formula & space group & functional & states at the Fermi level [per eV per atom] \\
\hline
As$_{2}$LaRh$_{2}$ & C2/m, No. 12 & r²SCAN & 0.43 \\
CoFe$_{3}$P$_{2}$ & Pmc2$_{1}$, No. 26 & r²SCAN & 0.18 \\
Ba$_{8}$In$_{3}$Zn$_{2}$ & P2/m, No. 10 & r²SCAN & 0.67 \\
La2RhAgZn & P21/m & r²SCAN & 0.58 \\
Mn$_{4}$Nb$_{3}$V & P4/mmm, No. 123 & r²SCAN & 0.51 \\
Pd$_{6}$SiZn$_{5}$ & Immm, No. 71 & r²SCAN & 0.35 \\
Mg$_{2}$Pd$_{3}$Pt$_{4}$ & C2/m, No. 12 & r²SCAN & 0.70 \\
CuIr$_{2}$Rh$_{6}$ & C2/m, No. 12 & r²SCAN & 1.17 \\
Ag$_{4}$MgZn$_{8}$ & Pmm2, No. 25 & r²SCAN & 0.27 \\
AgIrPt & P4/nmm, No. 129 & r²SCAN & 0.61 \\
ThTiAsO & P4/nmm & r²SCAN & 0.19 \\
Al$_{2}$Cu$_{9}$Ga & P4/mmm, No. 123 & r²SCAN & 0.29 \\
Al$_{3}$Ir$_{4}$Ta & P4/mmm, No. 123 & r²SCAN & 0.21 \\
Pd2ZnAl6 & C2/m & r²SCAN & 0.26 \\
Hf2ZrFe9 & R-3m & r²SCAN & 0.39 \\
Al$_{11}$Sc$_{9}$Zr$_{4}$ & Cmmm, No. 65 & r²SCAN & 0.58 \\